Task: estimate the PET-OMat-S (machine-learned potential) result for orthorhombic Al2 Ba1 Se4 (Cccm, no. 66).
Answer: volume per atom 30.1 Å³ per atom

Q: What does r2SCAN meta-GGA give for tetragonal C1 Mg2 Ni4 (I4$_{1}$/amd, no. 141)?
A: The mean atoms-in-molecules (AIM) basin volume for Mg is 5.4 Å3, the mean atoms-in-molecules (AIM) basin volume for Ni is 15.5 Å3 and the mean atoms-in-molecules (AIM) basin volume for C is 8.2 Å3.

Task: estimate the rev-vdW-DF2+U+SOC result for cubic Au1 F6 La1 (Fm$\bar{3}$m, no. 225).
Answer: calculated VBM–CBM gap 0.00 eV

Task: estimate the r2SCAN+SOC result for monoclinic Bi3 In1 Se8 Sn2 (C2/m, no. 12) (remark: The undoped crystal's own electrons and holes change the coefficient by 10 μV/K or more up to 10²⁰ per cm³ at 300 K, up to 10²⁰ at 600 K and up to 10²¹ at 900 K, and the second set's often at heavier doping and lower temperature too. Those values, of which some even have their sign reversed, hang on the gap, and on giving electrons and holes the same relaxation time. r2SCAN usually makes a gap too narrow. HSE06 gives these bands a gap of 0.08 eV).
Answer: intrinsic thermopower at 300 K -67 μV/K, intrinsic thermopower at 600 K -61 μV/K and intrinsic thermopower at 900 K -56 μV/K

Q: What does r2SCAN+rVV10 give for rhombohedral S6 Sn2 W1 (R$\bar{3}$, no. 148)?
A: The volume per atom is 22.1 Å³ per atom.

Q: What does r2SCAN+rVV10 give for monoclinic Bi4 Ca1 La2 Sc1 (P2/m, no. 10)?
A: The formation energy from the elements is -1.03 eV per atom.

Q: What does r2SCAN meta-GGA give for tetragonal Co4 Ge4 La1 (I4/m, no. 87)?
A: The absolute value of the nuclear quadrupole coupling constant of cobalt is 55.8 MHz, the highest pure quadrupole resonance frequency of cobalt is 12.0 MHz, the principal component of the electric field gradient at the germanium site is -8.58 ×10²¹ V/m², the EFG asymmetry parameter η at the Ge site is 0.75, the absolute value of the nuclear quadrupole coupling constant of germanium is 40.7 MHz and the highest pure quadrupole resonance frequency of germanium is 6.46 MHz.

Task: estimate the r2SCAN meta-GGA result for trigonal F9 Hg2 K3 Na1 (P$\bar{3}$m1, no. 164).
Answer: minimum mercury–fluorine bond distance d$_{min}$ 2.17 angstrom, minimum sodium–fluorine bond distance d$_{min}$ 2.19 angstrom and minimum potassium–fluorine bond distance d$_{min}$ 2.93 angstrom

Task: estimate the r2SCAN meta-GGA result for Co2MnO5(OH) (P1).
Answer: formation energy from the elements -1.37 eV per atom

Q: What does r2SCAN meta-GGA give for tetragonal Au7 Ba2 In1 (P$\bar{4}$m2, no. 115)?
A: The mean atoms-in-molecules (AIM) basin volume for Ba is 26.1 Å3, the mean atoms-in-molecules (AIM) basin volume for Au is 24.8 Å3 and the mean atoms-in-molecules (AIM) basin volume for In is 21.6 Å3.

Task: estimate the r2SCAN meta-GGA result for orthorhombic Au1 Ba4 Zn3 (Pmm2, no. 25).
Answer: average Bader charge of Ba 1.03 e, average Bader charge of Au -1.47 e and average Bader charge of Zn -0.88 e

Q: What does r2SCAN+rVV10 give for triclinic C$_{2}$H$_{20}$CuLi$_{2}$N$_{6}$O$_{22}$P$_{6}$ (P$\bar{1}$, no. 2)?
A: The rate of change of the band gap with pressure is -54.8 meV/GPa, the calculated band-gap deformation potential dE_g/d ln V is 1.58 eV, the calculated direct-gap volume deformation potential a$_{V}$ is 1.58 eV and the B is 28.9 GPa.

Q: What does r2SCAN+rVV10 give for tetragonal Be1 Mg1 Te2 (I$\bar{4}$2d, no. 122)?
A: The mass density is 4.37 g/cm^3, the formation energy with respect to competing phases is 38 meV per atom and the cohesive energy (E$_{coh}$) is 3.38 eV per atom.

Q: What does r2SCAN+U give for monoclinic O4 W1 Y1 (C2, no. 5)?
A: The r.m.s. amplitude of vibration of yttrium parallel to the a axis at 298 K is 0.065 angstrom, the b-axis RMS displacement of Y at 298 K is 0.064 angstrom, the rms vibrational amplitude of yttrium in the c direction at 298 K is 0.067 angstrom, the r.m.s. amplitude of vibration of tungsten parallel to the a axis at 298 K is 0.056 angstrom, the b-axis RMS displacement of W at 298 K is 0.062 angstrom and the rms vibrational amplitude of tungsten in the c direction at 298 K is 0.055 angstrom.

Q: What does r2SCAN meta-GGA give for BaMgNiGa2 (P4/mmm)?
A: The L* is 80, the color coordinate a* is -2, the CIELAB b* is 2 and the CIE 1976 a,b chroma is 3.

Q: What does r2SCAN+SOC give for trigonal Fe8 Mg1 Ta3 (P3m1, no. 156)?
A: The magnetocrystalline anisotropy K is 1.52 MJ/m³, the magnetocrystalline anisotropy energy is 0.19 meV per magnetic atom, the anisotropy field is 3.4 T, the magnetic hardness parameter κ is 1.25, the theoretical maximum energy product is 244 kJ/m³ and the μ₀M_spin is 1.11 T.

Task: estimate the r2SCAN+U+rVV10 result for NiRe2O8 (C2/m).
Answer: constant-volume specific heat capacity at 298 K 0.357 kJ/(kg K)

Task: estimate the r2SCAN meta-GGA result for orthorhombic Ce1 H4 Tc1 (Ama2, no. 40).
Answer: energy above hull (E$_{hull}$) 0.0 meV per atom, cohesive energy (E$_{coh}$) 3.74 eV per atom and mass density 6.72 g/cm^3

Task: estimate the r2SCAN meta-GGA result for the (211) surface plane of orthorhombic Ag1 P1 Te1 (Pnma, no. 62) (remark: perhaps lowered by a distortion).
Answer: surface energy σ 0.18 J/m²

Task: estimate the r2SCAN, from the optical spectrum result for tetragonal arsenic monoselenide (I4/mmm, no. 139).
Answer: ω$_{p}$,intra 4.41 eV

Task: estimate the HSE06 hybrid DFT result for triclinic Ag2 Cu1 O4 P1 (P1, no. 1) (uniaxial strain ε = +1.6% along [001]).
Answer: conduction-band effective mass 0.64 m0

Task: estimate the r2SCAN meta-GGA result for NaRhSe2 (R-3m).
Answer: mass density 5.808 g/cm^3, mean distance to the closest neighbouring atom 2.634 angstrom, length of lattice vector a 3.778 angstrom, c-axis lattice parameter 19.70 angstrom and avg. NN distance at the Na site (6 neighbors) 2.972 angstrom

Task: estimate the r2SCAN meta-GGA result for tetragonal Ag2 Au1 Zn5 (I4/mmm, no. 139).
Answer: average Bader charge of Ag -0.24 e, average Bader charge of Au -0.94 e and average Bader charge of Zn 0.28 e

Task: estimate the r2SCAN meta-GGA result for orthorhombic Ga1 Y1 Zn1 (Immm, no. 71).
Answer: Y 4d orbital occupancy per atom 2.3, occupied Y 4d band center relative to the Fermi level -2.11 eV, Zn 3d orbital occupancy per atom 9.9, occupied Zn 3d band center relative to the Fermi level -7.47 eV, Ga 4s orbital occupancy per atom 1.2 and occupied Ga 4s band center relative to the Fermi level -6.77 eV

Task: estimate the r2SCAN meta-GGA result for tetragonal Al2 Ta1 Ti4 W3 (P4mm, no. 99).
Answer: mass density 9.988 g/cm^3, mean distance to the closest neighbouring atom 2.736 angstrom, length of lattice vector a 3.265 angstrom, c-axis lattice parameter 15.25 angstrom and average distance from the W site to the atoms in its nearest-neighbour shell 2.819 angstrom

Task: estimate the PET-OMat-S (machine-learned potential) result for rhombohedral Co3 Si4 W1 (R3, no. 146).
Answer: bulk modulus 188 GPa

Task: estimate the r2SCAN+rVV10 with HSE06 band edges result for monoclinic BiVO$_{4}$(010) grown on rhombohedral Bi$_{2}$Te$_{2}$S(0001).
Answer: valence band offset (BiVO$_{4}$ relative to Bi$_{2}$Te$_{2}$S) -2.26 eV

Task: estimate the HSE06 hybrid DFT result for triclinic Fe1 Mg2 O11 V3 (P$\bar{1}$, no. 2).
Answer: calculated min. direct gap 3.49 eV

Task: estimate the HSE06 hybrid DFT result for rhombohedral Mo1 Nb4 S10 (R3m, no. 160).
Answer: size of the largest magnetic moment inside any niobium atomic sphere 0.52 μ_B

Task: estimate the r2SCAN meta-GGA result for the (101) surface plane of orthorhombic barium aluminum oxide (P2$_{1}$2$_{1}$2$_{1}$, no. 19) (terminated by O over 2 Al, from the bulk band edges).
Answer: surface ionisation energy 6.90 eV

Task: estimate the r2SCAN meta-GGA result for Ca2P2S6 (P21/c).
Answer: frequency of the most intense IR-active phonon 579 cm⁻¹, absolute infrared intensity of the most intense band 684 km/mol, infrared intensity sum 3296 km/mol and maximum polar LO phonon wavenumber 625 cm⁻¹

Task: estimate the r2SCAN+rVV10 result for face-centered cubic Al(111) on a zircon-type ThSiO$_{4}$(100) substrate (remark: this method failed a lab check: work of separation).
Answer: separation work 1.05 J/m²